Simulation summary

Within r2SCAN+rVV10 and r2SCAN, Cs₂Se₃ (Cmc2₁) is found to have an elastic constant (C44) of 6.5 GPa, an elastic constant (C55) of 9.9 GPa and an elastic constant (C66) of 10.5 GPa.

Zn₂NiMn₃O₈ (C2/m) was studied in r2SCAN+U, where its elastic constant (C46) equals 21.8 GPa.

Within r2SCAN, SrAg₅In (I4̄m2) is found to have an elastic constant (C11) of 101 GPa, an elastic constant (C12) of 61.3 GPa, an elastic constant (C13) of 47.2 GPa, an elastic constant (C33) of 128 GPa, an elastic constant (C44) of 14.8 GPa and an elastic constant (C66) of 26.1 GPa.

Sc₄RhPt₂Zn (R3̄m) was studied in r2SCAN, where its elastic constant (C11) equals 203 GPa, its elastic constant (C12) equals 99.1 GPa, its elastic constant (C13) equals 93.0 GPa, its elastic constant (C33) equals 203 GPa, its elastic constant (C44) equals 51.0 GPa and its elastic constant (C14) equals -4.6 GPa.

La2YSbO7 (Imma) was studied in r2SCAN, where its elastic constant (C11) equals 240 GPa, its elastic constant (C12) equals 93.7 GPa, its elastic constant (C13) equals 97.0 GPa, its elastic constant (C22) equals 296 GPa, its elastic constant (C23) equals 123 GPa and its elastic constant (C33) equals 251 GPa.

Within r2SCAN, BaCa₂Pd (Cmcm) is found to have an elastic constant (C11) of 40.4 GPa, an elastic constant (C12) of 17.2 GPa, an elastic constant (C13) of 18.5 GPa, an elastic constant (C22) of 24.8 GPa, an elastic constant (C23) of 12.4 GPa and an elastic constant (C33) of 30.1 GPa.

Within r2SCAN+rVV10, La₂SnSe₄ (C2/m) is found to have an elastic constant (C46) of 2.3 GPa.

In₂SnTe₄ (I4̄) was studied in r2SCAN+rVV10 (remark: elastically unstable), where its elastic constant (C16) equals -0.4 GPa.

LiPdH (P4/mmm) was studied in r2SCAN, where its elastic constant (C11) equals 261 GPa, its elastic constant (C12) equals 66.6 GPa, its elastic constant (C13) equals 35.7 GPa, its elastic constant (C33) equals 98.9 GPa, its elastic constant (C44) equals 28.3 GPa and its elastic constant (C66) equals 23.1 GPa.

Within r2SCAN+rVV10, C4H5F2NO2 (P21/c) is found to have an elastic constant (C44) of 8.3 GPa, an elastic constant (C55) of 7.4 GPa, an elastic constant (C66) of 10.8 GPa, an elastic constant (C15) of -0.8 GPa, an elastic constant (C25) of 2.4 GPa and an elastic constant (C35) of -0.8 GPa.

Within r2SCAN, MgPd₈ (I4/mmm) is found to have an elastic constant (C11) of 255 GPa, an elastic constant (C12) of 97.7 GPa, an elastic constant (C13) of 150 GPa, an elastic constant (C33) of 206 GPa, an elastic constant (C44) of 80.2 GPa and an elastic constant (C66) of 29.0 GPa.

Within r2SCAN, WMo3 (C2/m) is found to have an elastic constant (C46) of -0.2 GPa.